Task: estimate the SevenNet-0 (machine-learned potential) result for cesium auride (Pm3̄m, #221) (+1.2% biaxial strain in the (110) plane).
Answer: strain energy Es 0.681 meV/atom and average in-plane stress (tensile positive) 0.211 GPa

Task: estimate the PET-MAD-S 1.6 (machine-learned potential) result for SnSi3 (P3m1) (-2% biaxial strain in the (0001) plane).
Answer: strain energy Es 9.793 meV/atom and average in-plane stress (tensile positive) -3.411 GPa

Task: estimate the PET-OMat-S (machine-learned potential) result for aluminum nitride (+2% biaxial strain in the (0001) plane, other dimensions held).
Answer: strain energy Es 12.70 meV/atom and average in-plane stress (tensile positive) 9.175 GPa

Task: estimate the PBEsol result for Al₂GaN₃ (I4/mmm, #139) (-2.25% biaxial strain in the (100) plane, other dimensions held).
Answer: strain energy Es 19.93 meV/atom and average in-plane stress (tensile positive) -16.55 GPa

Q: What does PBEsol give for rock-salt PbSe (Fm-3m) (+3% uniaxial strain along [001])?
A: The strain energy Es is 9.425 meV/atom and the axial stress under uniaxial loading (tensile positive) is 3.386 GPa.

Q: What does PBE give for lithium fluoride (+1% biaxial strain in the (111) plane)?
A: The strain energy Es is 0.932 meV/atom and the average in-plane stress (tensile positive) is 1.720 GPa.

Q: What does PET-OMat-S (machine-learned potential) give for wurtzite InN (P63mc) (+2.4% biaxial strain in the (0001) plane)?
A: The strain energy Es is 12.68 meV/atom and the average in-plane stress (tensile positive) is 5.206 GPa.

Q: What does MACE-MPA-0 (machine-learned potential) give for Zn2SSe (P3m1) (-0.5% biaxial strain in the (0001) plane)?
A: The strain energy Es is 0.454 meV/atom and the average in-plane stress (tensile positive) is -0.666 GPa.

Task: estimate the PET-MAD-S 1.6 (machine-learned potential) result for RuAs₄ (P2₁/c, #14) (-1% biaxial strain in the (100) plane).
Answer: strain energy Es 2.462 meV/atom and average in-plane stress (tensile positive) -2.121 GPa

Q: What does PET-OMat-S (machine-learned potential) give for zinc selenide (+1% biaxial strain in the (111) plane)?
A: The strain energy Es is 1.749 meV/atom and the average in-plane stress (tensile positive) is 1.164 GPa.

Task: estimate the r2SCAN result for β-magnesium silicide (+1.2% uniaxial strain along [111]).
Answer: strain energy Es 1.096 meV/atom and axial stress under uniaxial loading (tensile positive) 1.377 GPa

Task: estimate the MEAM (force field) result for palladium (+1.5% biaxial strain in the (001) plane).
Answer: strain energy Es 2.718 meV/atom and average in-plane stress (tensile positive) 1.893 GPa

Task: estimate the SCAN result for indium phosphide (-1% uniaxial strain along [111]).
Answer: strain energy Es 1.237 meV/atom and axial stress under uniaxial loading (tensile positive) -1.236 GPa

Q: What does r2SCAN give for α-GeTe (R3m) (-2% biaxial strain in the (0001) plane)?
A: The strain energy Es is 6.670 meV/atom and the average in-plane stress (tensile positive) is -1.897 GPa.

Q: What does PET-OMat-S (machine-learned potential) give for Föppl-structure lithium peroxide (-1.5% biaxial strain in the (11-20) plane)?
A: The strain energy Es is 2.184 meV/atom and the average in-plane stress (tensile positive) is -2.848 GPa.

Task: estimate the PET-MAD-S 1.6 (machine-learned potential) result for ordered Mg₀.₅Zn₀.₅ (P6̄m2, #187) (+1.5% biaxial strain in the (0001) plane).
Answer: strain energy Es 2.432 meV/atom and average in-plane stress (tensile positive) 1.395 GPa

Q: What does PET-OMAD-S+D3(BJ) (machine-learned potential) give for GaBNAs (P6̄m2, #187) (+1% biaxial strain in the (0001) plane, other dimensions held)?
A: The strain energy Es is 4.804 meV/atom and the average in-plane stress (tensile positive) is 4.962 GPa.

Task: estimate the PBEsol result for In3GaAs4 (R3m) (+0.8% biaxial strain in the (0001) plane).
Answer: strain energy Es 1.262 meV/atom and average in-plane stress (tensile positive) 0.928 GPa

Q: What does PBE+D3 give for rocksalt sodium fluoride (+2% uniaxial strain along [111])?
A: The strain energy Es is 0.883 meV/atom and the axial stress under uniaxial loading (tensile positive) is 1.181 GPa.

Task: estimate the MACE-MPA-0 (machine-learned potential) result for zinc telluride (-1.5% biaxial strain in the (110) plane).
Answer: strain energy Es 3.634 meV/atom and average in-plane stress (tensile positive) -1.306 GPa

Q: What does LDA give for ordered Sc₀.₅In₀.₅N (P3m1, #156) (-1% biaxial strain in the (0001) plane)?
A: The strain energy Es is 1.959 meV/atom and the average in-plane stress (tensile positive) is -2.186 GPa.

Task: estimate the PET-OMat-S (machine-learned potential) result for anatase titanium dioxide (-1% biaxial strain in the (001) plane).
Answer: strain energy Es 2.050 meV/atom and average in-plane stress (tensile positive) -2.722 GPa

Task: estimate the revPBE result for silver (-1.5% biaxial strain in the (001) plane) (remark: doubtful: the k-mesh, or the interpolation on it, may be too coarse).
Answer: strain energy Es 1.377 meV/atom and average in-plane stress (tensile positive) -1.181 GPa

Task: estimate the WC result for ordered Si₀.₅Ge₀.₅ (P6̄m2, #187) (-3.6% biaxial strain in the (10-10) plane, other dimensions held).
Answer: strain energy Es 39.05 meV/atom and average in-plane stress (tensile positive) -8.713 GPa

Q: What does PBEsol give for PdLi₂O₂ (Immm, #71) (-2.25% uniaxial strain along [010], other dimensions held)?
A: The strain energy Es is 2.585 meV/atom and the axial stress under uniaxial loading (tensile positive) is -3.584 GPa.

Q: What does r2SCAN give for Ta₂ScLuO₈ (Cm, #8) (-2% uniaxial strain along [100])?
A: The strain energy Es is 3.773 meV/atom and the axial stress under uniaxial loading (tensile positive) is -3.976 GPa.

Task: estimate the SevenNet-l3i5 (machine-learned potential) result for ordered In₀.₅Ga₀.₅N (R3̄m, #166) (+3% uniaxial strain along [0001], other dimensions held).
Answer: strain energy Es 10.99 meV/atom and axial stress under uniaxial loading (tensile positive) 10.08 GPa

Q: What does LDA give for ε-InSe (P-6m2) (-0.8% biaxial strain in the (0001) plane)?
A: The strain energy Es is 0.970 meV/atom and the average in-plane stress (tensile positive) is -0.698 GPa.

Q: What does SevenNet-l3i5+D3(BJ) (machine-learned potential) give for tetragonal lead titanate (P4mm, #99) (-2% biaxial strain in the (001) plane)?
A: The strain energy Es is 2.297 meV/atom and the average in-plane stress (tensile positive) is -1.489 GPa.

Task: estimate the r2SCAN result for zinc-blende AlP (F-43m) (+2% uniaxial strain along [111]).
Answer: strain energy Es 4.086 meV/atom and axial stress under uniaxial loading (tensile positive) 3.218 GPa

Task: estimate the PET-MAD-S 1.6 (machine-learned potential) result for NaCl-type scandium monosulfide (+1.5% uniaxial strain along [110]).
Answer: strain energy Es 1.551 meV/atom and axial stress under uniaxial loading (tensile positive) 1.811 GPa

Q: What does revPBE give for ZnIr₂B₂ (I4/mmm, #139) (-3.6% biaxial strain in the (001) plane) (remark: doubtful)?
A: The strain energy Es is 28.79 meV/atom.